Calculated properties

At the PBE level, CrV2BC2 (Cmcm, orthorhombic) shows a net magnetic moment of 0.00 μB per atom.
According to r2SCAN+rVV10, LiRbSb2O6 (P6_3/mcm, hexagonal) has a net magnetic moment of 0.00 μB per atom.